DFT results

| compound | symmetry | functional | result |
|---|---|---|---|
| VNbP₂ | #26 | r2SCAN | volume of the conventional unit cell (8 atoms) 119.6 Å³ |
| Sr₄MgZn₃Ge₄ | #12 | PET-OMat-S (machine-learned potential) | unit-cell volume 1237 Å³; number of atoms in the cell 48; volume per atom 25.76 Å³ |
| ZnV₂O₆ (zinc metavanadate) | #38 | WC | unit cell volume 266.4 Å³; number of formula units Z 2; volume per atom 14.80 Å³ |
| Nb₃Cu₂As₄ | #164 | r2SCAN | unit cell volume 153.2 Å³; number of atoms in the cell 9; volume per atom 17.02 Å³ |
| Ti₂TaOs₂Ag₂ | #139 | r2SCAN | cell volume (14 atoms) 228.5 Å³ |
| Pb₂SeTe | #123 | PBEsol | conventional cell volume 124.2 Å³; number of formula units Z 1 |
| HgZnGaP₂ | #10 | PBE | unit cell volume (Z = 1) 97.26 Å³; volume per atom 19.45 Å³ |
| Pt₃Ga | #140 | PBEsol | unit cell volume (16 atoms) 235.9 Å³ |
| ScPd₃B | #221 | r2SCAN | conventional cell volume (Z = 1) 74.05 Å³ |
| HfNbO₄ | #7 | PBE | unit cell volume (Z = 2) 132.9 Å³ |
| RhCo₅Ni₄ | #156 | PBEsol | volume of the unit cell 108.1 Å³; number of formula units Z 1 |
| HfSi2O3N2 | Pbam | r2SCAN | volume of the conventional unit cell (16 atoms) 189.9 Å³; volume per atom 11.87 Å³ |
| Na₅GaGe₂ | #11 | r2SCAN | volume of the conventional unit cell (Z = 2) 420.5 Å³; volume per atom 26.28 Å³ |
| Hg₃S₂F₂ | #199 | r2SCAN | unit cell volume 548.0 Å³; number of formula units Z 4 |
| TiNbTc₂ | #225 | r2SCAN | conventional cell volume 246.2 Å³; number of atoms in the cell 16; volume per atom 15.39 Å³ |
| Rb₂LaSbS₄ | #8 | r2SCAN | unit cell volume 479.0 Å³; number of formula units Z 2; volume per atom 29.94 Å³ |